DFT results

Task: estimate the DFT (r2SCAN) result for TaHfLuN₄ (Pnma).
Answer: cell volume V (Z = 4) 328.2 Å³ and volume per atom 11.72 Å³

Task: estimate the B3LYP result for WNb₅ (Cmmm).
Answer: unit cell volume (Z = 2) 215.6 Å³ and volume per atom 17.97 Å³

Q: What does r²SCAN+rVV10 give for Ga₄Ge₃O₁₂ (P1̄)?
A: The unit cell volume is 359.5 Å³, the number of formula units Z is 2 and the volume per atom is 9.460 Å³.

Q: What does hybrid DFT (HSE06) give for AlGa₂AuSc₃Ge₂ (Amm2)?
A: The volume of the conventional unit cell is 324.0 Å³ and the number of formula units Z is 2.

Q: What does DFT (r2SCAN) give for Ir₂PdSi₂ (P3̄m1)?
A: The volume of the conventional unit cell is 72.23 Å³ and the number of formula units Z is 1.

Task: estimate the r²SCAN+rVV10 result for Ga₂SeS₂ (I4₁md).
Answer: conventional cell volume 486.4 Å³ and number of atoms in the cell 20

Task: estimate the DFT (r2SCAN) result for hexagonal Ni₃N.
Answer: cell volume V (Z = 2) 77.11 Å³

Q: What does DFT (PBEsol) give for rock salt PbSe?
A: The cell volume (Z = 4) is 226.9 Å³.

Task: estimate the PET-OMAD-S (machine-learned potential) result for AlKSi (P6₃/mmc).
Answer: unit cell volume (Z = 2) 166.7 Å³

Task: estimate the r²SCAN+rVV10 result for InScKCsCl₆ (R3).
Answer: unit cell volume (hexagonal axes, 30 atoms) 925.9 Å³ and volume per atom 30.86 Å³

Task: estimate the r²SCAN+rVV10 result for Ba₃BO₃P (P6₃/mmc).
Answer: unit cell volume 352.6 Å³ and number of formula units Z 2

Task: estimate the hybrid DFT (HSE06) result for LiEuPSe4 (Ama2).
Answer: cell volume V 744.2 Å³ and number of formula units Z 4